DFT results

At the r²SCAN0 level, Ba2TbNbO6 [I4/m] shows a unit cell volume of 299.6 Å³ and a number of formula units Z of 2.

At the r²SCAN-L level, orthorhombic MgSi₄Y₂Zn₃ [Fmmm, No. 69] shows a unit cell volume (40 atoms) of 717.5 Å³ and a volume per atom of 17.94 Å³.

At the PBEsol level, monoclinic CdCu₂GeS₃Te [Cm, No. 8] shows a unit cell volume of 340.1 Å³ and a number of atoms in the cell of 16.

According to r2SCAN, rhombohedral Ca₂Ni₁₇ [R3̄m, No. 166] has a unit cell volume (hexagonal axes, Z = 3) of 704.5 Å³.

At the r2SCAN level, monoclinic PbCN₂ (lead cyanamide) [C2/m, No. 12] shows a unit cell volume of 543.0 Å³, a number of formula units Z of 8 and a volume per atom of 16.97 Å³.

According to HSE06, orthorhombic Ca₂O₄Ti [Pbca, No. 61] has a unit cell volume (Z = 4) of 345.8 Å³.

According to r²SCAN+U, tetragonal MoO₆Ta₂ [P4₂/mnm, No. 136] has a unit cell volume of 214.9 Å³ and a number of atoms in the cell of 18.

At the PET-OMat-S (machine-learned potential) level, WTa3O8 [Pmmm] shows a unit cell volume (12 atoms) of 146.8 Å³.

At the r2SCAN level, tetragonal Mg₄PdPt [I422, No. 97] shows a unit cell volume (Z = 2) of 224.8 Å³.

According to r2SCAN, Ruddlesden-Popper Sr2SnO4 [I4/mmm] has a unit cell volume (14 atoms) of 207.8 Å³ and a volume per atom of 14.84 Å³.

According to HSE06, orthorhombic MgHfO₃ (magnesium hafnate) [Cmcm, No. 63] has a unit cell volume of 221.8 Å³, a number of atoms in the cell of 20 and a volume per atom of 11.09 Å³.

At the PET-MAD-S 1.6 (machine-learned potential) level, tetragonal InN₃ScY [I4mm, No. 107] shows a unit cell volume (Z = 2) of 155.5 Å³.

According to r2SCAN, monoclinic Fe₂S₃Tl [P2₁/m, No. 11] has a unit cell volume (12 atoms) of 277.0 Å³.

At the HSE06+D3 level, α-copper(I) thiocyanate shows a unit cell volume (Z = 8) of 515.2 Å³.

At the r²SCANh level, half-Heusler GeIrNb [F4̄3m, No. 216] shows a unit cell volume (Z = 4) of 213.0 Å³ and a volume per atom of 17.75 Å³.

According to r²SCAN-L, cubic IrMn₃ [Pm3̄n, No. 223] (remark: not the ground state; doubtful) has a unit cell volume (8 atoms) of 100.3 Å³ and a volume per atom of 12.54 Å³.